DFT results

The 119Sn Mössbauer spectrum of YCo6Sn6 (space group P6/mmm) was studied in r2SCAN, where its mean isomer shift against CaSnO3 or SnO2 equals 1.71 mm/s.